Sr2In5Al3 (P-4m2) / r²SCAN / width of the hyperbolic frequency range: 0.11 eV / mean imaginary part of the interband dielectric function from 800 to 2500 nm: 25
TaFe2Pd8 (C2/m) / r²SCAN / N(EF) with SOC: 0.54 per eV per atom
β-carborundum / HSE / calculated band gap: 2.23 eV [experimental value: band gap 2.42 eV (cubic)]
RhNi2Ag3 (P4/mmm) / HSE (remark: doubtful) / volume: 15.4 Å³/atom
TlSe-type thallium indium sulfide (I4/mcm) / HSE / minimum vertical separation between the two lowest conduction bands near the CBM (HSE06, up to 5 eV): 1.76 eV
LaIrPdSi2 (I-4m2) / r²SCAN / real relative permittivity (n² − k²) at 633 nm: 0.16 / imaginary part of the dielectric function at 633 nm: 15
Zn5Se4S (P3m1) / r²SCAN (remark: signs depend on the cell's orientation) / piezoelectric strain constant d15: 2.0 pC/N / piezoelectric strain constant d22: -0.6 pC/N / piezoelectric strain constant d31: 0.6 pC/N / piezoelectric strain constant d33: -0.8 pC/N
MgAs4(100) [P4_12_12] on top of CuGaSe2(110) [I-42d] / r2SCAN+rVV10 / separation work: 0.608 J m-2 / shortest film–substrate distance: 2.33 Å / interface dipole: -0.256 eV